DFT results

Within DFT (r2SCAN), Ti2Ni2Zn3 [R-3m, No. 166] is found to have an E above hull of 54 meV/atom, a cohesive energy of 3.60 eV/atom, an electronic DOS g(E_F) of 0.34 per eV per atom, a band-structure Sommerfeld coefficient γ_band of 5.60 mJ/(mol K²) and a mass density of 7.06 g/cm3.